Computed values

Calculations on BiCuF6 [P42/m] with DFT-r2SCAN yield a unit cell volume of 196.3 Å³ and a number of atoms in the cell of 16. Calculations on monoclinic Cu3Fe2(SeO3)6 [P21/c, monoclinic] with r²SCAN+U yield a volume of the conventional unit cell (Z = 2) of 780.1 Å³. With DFT-HSE06, we obtain for ZrSb [P213] a unit-cell volume (8 atoms) of 179.5 Å³. Calculations on orthorhombic Cu2HgSnSSe3 [Aem2, orthorhombic] with DFT-r2SCAN yield a unit cell volume of 768.4 Å³, a number of atoms in the cell of 32 and a volume per atom of 24.01 Å³. With DFT-r2SCAN, we obtain for monoclinic In3GaN3Sb [Pm, monoclinic] a volume of the unit cell of 153.4 Å³ and a number of formula units Z of 1. With DFT (LDA), we obtain for trigonal InAl2P3 [P3m1, trigonal] a volume of the conventional unit cell of 130.8 Å³ and a number of formula units Z of 1. Calculations on rhombohedral Sb4Te3 [R-3m, rhombohedral] with DFT-HSE06 yield a volume of the unit cell (hexagonal axes, Z = 3) of 680.0 Å³ and a volume per atom of 32.38 Å³. With r²SCAN+rVV10, we obtain for LiUPuSe4 [Imma] a cell volume of 815.6 Å³ and a number of formula units Z of 4.